Calculated properties

Crystal & Symmetry & System & lab value & Functional & Remark & Result \\
\hline
La2MnPt4Ga3 & P-4m2 & - & - & r²SCAN & - & volumetric mass density 11.3 g/cm³ \\
In8Sn2Bi & C2/m & - & - & r²SCAN & - & reflectance at a wavelength of 450 nm 84 %; reflectance at a wavelength of 550 nm 84 %; reflectance at a wavelength of 633 nm 85 %; reflectance at a wavelength of 650 nm 85 % \\
In2O(PO4) & P-1 & calculated at 300 K & - & r²SCAN & - & median phonon mean free path for heat conduction 35 nm; κ-weighted median phonon speed 2.7 km/s; median relaxation time τ of the heat carriers 12 ps \\
LaHBrCl & R3m & - & - & r2SCAN+rVV10 shifted to the HSE06 gap & - & ordinary refractive index at 589 nm 2.06; c-axis refractive index at 589 nm 1.95 \\
Sc2NiGe2 & P4/mbm & - & - & r²SCAN & - & absorption cross section per particle volume (C_abs/V) for a small sphere immersed in water, 400 to 700 nm 13 μm²/μm³; absorption cross section per particle volume (C_abs/V) for a small sphere immersed in water, 700 to 1350 nm 5.3 μm²/μm³ \\
Ag3Sb & Pmmn & +1.5% biaxial strain in the (010) plane & - & PBEsol & without LO-TO splitting & top zone-centre optical mode 147 cm^-1 \\
In2Al2PSb3 & R3m & - & - & MACE-MPA-0 (machine-learned potential) & - & formation energy -0.1 eV/atom \\
InSe2 & C2/m & - & - & MACE-MPA-0+D3(BJ) (machine-learned potential) & - & bulk modulus 32 GPa \\
Cs2KInF4 & Cm & - & - & r²SCAN & - & θ_D^el 140.3 K \\
TbPt2Sn & P63/mmc & (10-10) surface, ending in half a plane of Sn over TbPt2 & - & r²SCAN & - & Δz of surface Sn (positive away from the slab center) 0.04 angstrom \\
wurtzite MgSe & - & substitutional Ga impurity at the Mg site (Ga_Mg), 1 of 24 replaced & undoped MgSe (zinc blende, F-43m): band gap 4.05 eV (300 K) & HSE06 & - & calculated widest gap in the density of states around E_F 2.382 eV; calculated highest occupied to lowest unoccupied eigenvalue gap 0.507 eV; net μ_spin per cell 1 μ_B; largest atomic spin magnetic moment 0.271 μ_B \\
film of copper indium diselenide (110) on arsenic telluride (201) & - & - & - & r2SCAN+rVV10 & - & work of separation W_sep 0.302 J/m²; shortest film–substrate distance 2.71 angstrom; interface dipole potential step ΔV 0.653 eV \\
film of BST50 (110) [perovskite (100)] on strontium bismuth tantalate (100) & - & - & - & r2SCAN+rVV10 & - & shortest film–substrate distance 1.94 angstrom; interface dipole potential step ΔV -1.22 eV \\
PKU-5 (Al4B6O15) & - & - & - & r²SCAN & - & constant-volume temperature coefficient of the bandgap at 300 K -0.61 meV/K; constant-volume zero-point band-gap renormalisation -957 meV; constant-volume vibrational band-gap renormalisation at 300 K -1039 meV \\
KRbMg2Bi2 & P4mm & - & - & PET-MAD-S 1.6 (machine-learned potential) & - & highest Γ-point phonon frequency of the simulation cell 257.3 cm^-1; mixing energy relative to RbMgBi and KMgBi in the P4/nmm structure 2.001 meV per atom \\
Sr2CuAu3Sn4 & P-4m2 & - & - & r²SCAN & - & Sr 4d contribution to N(E_F) in states per eV per Sr atom 0.32; Cu 3d contribution to N(E_F) in states per eV per Cu atom 0.12; Au 5d contribution to N(E_F) in states per eV per Au atom 0.094; Sn 5s contribution to N(E_F) in states per eV per Sn atom 0.065; Sn 5p contribution to N(E_F) in states per eV per Sn atom 0.46 \\
Y12Cu6Sn & Im-3 & - & - & r²SCAN & - & electron population outside the atomic regions per formula unit 1.18 \\
barium stannate/BaHf0.75Ti0.25O3 interface, strained to BaSnO3 (001) & - & - & - & a dielectric-dependent hybrid + spin-orbit coupling & this method failed a lab check: barrier for electrons & conduction band lineup (second layer measured from the first layer) 1.646 eV \\
CaLa4Ag5 & P4/mmm & - & - & r²SCAN & metallic, and in good metals electrons carry most of the heat & K/G 2.64; longitudinal wave velocity 3.29 km/s; v_t 1.65 km/s; mean sound velocity v_m 1.85 km/s; Debye temperature T_D 183 K; minimum lattice thermal conductivity κ_min 0.40 W m-1 K-1 \\
Hg3PbS3Te & Pmn21 & - & - & LDA & - & formation energy -0.3 eV/atom \\
ScZr2Zn2 & Cmcm & - & - & r²SCAN & - & CIELAB lightness L* 79; redness (a*) -1; b* 0.00; CIELAB chroma C* 1 \\
Hf2Zr3Rh3 & Immm & - & - & r²SCAN & - & reflectance at a wavelength of 450 nm 46 %; reflectance at a wavelength of 550 nm 55 %; reflectance at a wavelength of 633 nm 61 %; reflectance at a wavelength of 650 nm 61 % \\
Fe6TeO12 & R-3 & (0001) surface & - & r²SCAN & - & E_surf 0.8 J/m² \\
C6H16Cl2CuN8O2S2 & P21/c & - & - & HSE06 & - & calculated lowest direct bandgap 2.68 eV \\